Compound; Symmetry; Case; Theory; Remark; Result; experiment
sphalerite (ZnS); -; -; DFT (LDA); -; calculated energy band gap 2.12 eV; band gap = 3.8 eV (zincblende, direct)
MgIr₃Pt₂Zn₄; P4/mmm; -; DFT-r2SCAN; -; "volumetric mass density 14.89 g/cm3; E_coh 4.45 eV/atom; total DOS at the Fermi energy 0.29 per eV per atom"; -
Ge₂Si; I4₁/amd; -; DFT-PBEsol; without LO-TO splitting; top zone-centre optical mode 400 cm⁻¹; -
Lu2O2Se; P-3m1; -; a calculation of effective masses (r2SCAN on HSE06's structure, without spin-orbit coupling); -; "mh* along the lightest direction 0.51 m_e; mh* along the heaviest direction 5.68 m_e; separation ΔE between the top valence band and the next lower band at the hole band edge 0.00 eV; minimum vertical separation between the two lowest conduction bands near the CBM (r2SCAN) 1.84 eV; minimum splitting between the top two valence bands near the VBM 0.00 eV"; -
AgCd; Pm-3m; -; MS2; -; "N(E) within ~0.2 eV of EF 0.251 states/eV per atom; mean magnitude of the group velocity on the Fermi surface 15.41 10⁵ m/s"; -
YMgPd₂; Fm3̄m; -; DFT-r2SCAN; -; atomic volume 18.9 Å³/atom; -
MgI₂; Fd3̄m; -; an optimally tuned hybrid (PBE-based); -; "SR exact-exchange weight from optimal tuning 45.7 %; ⟨r²⟩ − ⟨r⟩² of the Wannier function used for tuning 2.41 Å²"; -
Zn(ClO₄)₂; P2₁/c; -; HSE06, on the structure from r2SCAN+rVV10; -; ε∞ (HSE06) 2.47; -
HfMnCo; Imma; -; DFT-r2SCAN; -; atomic volume 14.7 Å³/atom; -
RuCoSi; F4̄3m; -; vdW-DF-cx; -; "N(E) within ~0.2 eV of EF 0.978 states/eV per atom; mean magnitude of the group velocity on the Fermi surface 2.257 10⁵ m/s; spin polarization near EF -0.19 %; largest single-site spin moment (m_max) 0.853 μB"; -
MgCN₂; R3̄m; -; TPSS; -; electron band mass 0.96 m_e; -
CaFeZnAs2; P21/c; -; DFT-r2SCAN; -; electron band mass 1.20 m_e; -
AuSeCl; P21/c; -; r2SCAN+D4; -; atomic volume 26.0 Å³/atom; -
In2AlN3; P-3m1; +1.2% uniaxial strain along [0001]; DFT-PBEsol; -; strain averaged over the two transverse directions -0.221 %; -
KC8Cl; P3m1; -; DFT-HSE06; -; calculated energy band gap 0.00 eV; -
InGa₂P₃; I4̄m2; -; GFN1-xTB (tight binding); -; atomic volume 23.4 Å³/atom; -
WMoC; P3m1; -; PET-OMat-S (machine-learned potential); -; min. optical phonon freq. at Γ (imag. as negative) 158.4 cm⁻¹; -
ordered InTe₀.₂₅Se₀.₂₅S₀.₅; Cm; sheet, 2-layer-thick film; vdW-DF-cx; -; cleavage energy Ecl 0.29 J/m²; -
GdSI; Pmmn; -; r2SCAN+D4; -; ΔEf -2.05 eV/atom; -
RbSn₂Cl₅; I4/mcm; -; r2SCAN+rVV10; -; "volumetric mass density 3.70 g/cm3; ΔE vs. competing phases -16 meV/atom; E_coh 3.32 eV/atom"; -
BiSbS3; Cm; sheet, 1 layer; MACE-MPA-0+D3(BJ) (machine-learned potential); -; cleavage energy Ecl 0.28 J/m²; -
TaWS4; Cm; sheet, 4 layers; PBE+D3(BJ); -; cleavage energy Ecl 0.62 J/m²; -
Ta₂Ni₆B₇; P3̄; -; DFT-PBE; -; ΔEf -0.39 eV/atom; -
Be₂(BO₃)(ClO₂); C2; -; PBEsol, harmonic; -; "minimum PBEsol ω_opt at Γ (< 0 if imaginary) 81 cm⁻¹; highest zone-centre vibrational frequency in PBEsol neglecting LO–TO splitting 1294 cm⁻¹; lowest phonon frequency at cell-doubling q-points (PBEsol, negative if imaginary) 38 cm⁻¹; most negative phonon frequency (PBEsol, 0 if no imaginary modes) 0 cm⁻¹; maximum lattice vibrational frequency at the PBEsol level 1398 cm⁻¹; ⟨ωph⟩ from PBEsol 565 cm⁻¹"; -